Simulation summary

1. SrNbO₂N (strontium niobium oxynitride) in Ima2: r2SCAN+SOC (remark: The undoped crystal's own electrons and holes change the coefficient by 10 μV/K or more up to 10¹⁹ per cm³ at 900 K, and the second set's often at heavier doping and lower temperature too. Those values hang on the gap, and on giving electrons and holes the same relaxation time. r2SCAN usually makes a gap too narrow. HSE06 gives these bands a gap of 1.37 eV) undoped Seebeck coefficient (600 K) -178 μV/K, undoped Seebeck coefficient (900 K) -131 μV/K
2. SrLaTa₂O₃N₃ in P1: r2SCAN+SOC undoped Seebeck coefficient (best conducting, 900 K) -372 μV/K, undoped Seebeck coefficient (second, 900 K) -868 μV/K, undoped Seebeck coefficient (third, 900 K) 640 μV/K
3. Sn₂Sb₂Te₅ in P3̄m1: r2SCAN+SOC (remark: The undoped crystal's own electrons and holes change the coefficient by 10 μV/K or more up to 10¹⁹ per cm³ at 300 K, up to 10²⁰ at 600 K and up to 10²⁰ at 900 K, and the second set's often at heavier doping and lower temperature too. Those values hang on the overlap, and on giving electrons and holes the same relaxation time. r2SCAN can close a real gap) undoped Seebeck coefficient (300 K) 76 μV/K, undoped Seebeck coefficient (600 K) 77 μV/K, undoped Seebeck coefficient (900 K) 55 μV/K
4. Cu₂MgIn₂S₅ in Cm: r2SCAN+SOC (remark: The undoped crystal's own electrons and holes change the coefficient by 10 μV/K or more up to 10¹⁹ per cm³ at 600 K and up to 10¹⁹ at 900 K, and the second set's often at heavier doping and lower temperature too. Those values, of which some even have their sign reversed, hang on the gap, and on giving electrons and holes the same relaxation time. r2SCAN usually makes a gap too narrow) undoped Seebeck coefficient (best conducting, 300 K) -159 μV/K, undoped Seebeck coefficient (best conducting, 600 K) -74 μV/K, undoped Seebeck coefficient (best conducting, 900 K) -57 μV/K, undoped Seebeck coefficient (second, 300 K) -615 μV/K, undoped Seebeck coefficient (second, 600 K) -341 μV/K, undoped Seebeck coefficient (second, 900 K) -256 μV/K
5. PrBi₂O₄Br in P4/mmm: r2SCAN+SOC undoped Seebeck coefficient (900 K) -495 μV/K
6. HfPtSi in Pnma: HSE06+SOC undoped Seebeck coefficient (c, 300 K) -18 μV/K, undoped Seebeck coefficient (c, 600 K) -27 μV/K, undoped Seebeck coefficient (c, 900 K) -38 μV/K
7. PrAgPb in P6₃mc: HSE06 hybrid DFT undoped Seebeck coefficient (300 K) -16 μV/K, undoped Seebeck coefficient (600 K) -25 μV/K, undoped Seebeck coefficient (900 K) -28 μV/K
8. ZrS2 in R-3m: r2SCAN+SOC (remark: The undoped crystal's own electrons and holes change the coefficient by 10 μV/K or more up to 10¹⁸ per cm³ at 900 K, and the second set's often at heavier doping and lower temperature too. Those values hang on the gap, and on giving electrons and holes the same relaxation time. r2SCAN usually makes a gap too narrow. HSE06 gives these bands a gap of 1.62 eV) undoped Seebeck coefficient (a, 600 K) -668 μV/K, undoped Seebeck coefficient (a, 900 K) -411 μV/K, undoped Seebeck coefficient (c, 600 K) 715 μV/K, undoped Seebeck coefficient (c, 900 K) 544 μV/K